DFT results

DFT (r2SCAN) predicts that G-phase Al12Mn has a total spin moment of 0.00 μB per formula unit. r2SCAN+rVV10 predicts that LiHgVO4 [P-421m] has a total spin moment of 0.00 μB per formula unit. DFT-PBEsol predicts that Mg2IrSn [P63/mmc] has a total spin moment of 0.00 μB per formula unit. DFT (LDA) gives MoNb2ReTe8 [P3m1, #156] a total spin moment of 0.00 μB per formula unit. DFT (r2SCAN) predicts that CaCu2Ga [P6_3/mmc, #194] has a total spin moment of 0.00 μB per formula unit. r2SCAN+rVV10 predicts that trilithium niobate [C2/m, #12] has a total spin moment of 0.00 μB per formula unit. DFT (r2SCAN) predicts that PbZrO4 [P21212] has a total spin moment of 0.00 μB per formula unit. DFT (r2SCAN) gives Y2MnNiAl4 [Amm2] a total spin moment of 0.00 μB per formula unit. DFT (LDA) gives vanadium(III) iodide [C2/m, #12] (remark: another spin order may be lower) a total spin moment of 2.0 μB per formula unit. DFT (r2SCAN) gives Mo2S4V [C2/m, #12] (remark: other calculations of this phase find no net moment) a total spin moment of 2.61 μB per formula unit. HISS gives Ag2MnSe4Zr [Fmm2, #42] a total spin moment of 0.00 μB per formula unit. DFT (r2SCAN) predicts that B3NiTi2 [R-3m, #166] has a total spin moment of 0.00 μB per formula unit. DFT (r2SCAN) gives KCo2Ge2 [I4/mmm] a total spin moment of 0.00 μB per formula unit. DFT (r2SCAN) gives GeNiSr7 [P-6m2, #187] a total spin moment of 0.89 μB per formula unit. r2SCANh gives yttrium oxytungstate [P2/c, #13] a total spin moment of 0.00 μB per formula unit. DFT (r2SCAN) gives BiNS2Ti2 [R-3m, #166] a total spin moment of 0.00 μB per formula unit.